r²SCAN and HSE06 predicts that Gd11Y5O24 (C2) has a frequency of the strongest IR mode of 273 cm^-1, a maximum IR mode intensity of 3987 km/mol, a total IR intensity of 33342 km/mol and a max. polar LO freq. of 603 cm^-1. DFT-r2SCAN predicts that NbScSr2O6 (C2/m) has a frequency of the strongest IR mode of 235 cm^-1, a maximum IR mode intensity of 2736 km/mol, a total IR intensity of 14140 km/mol and a max. polar LO freq. of 754 cm^-1.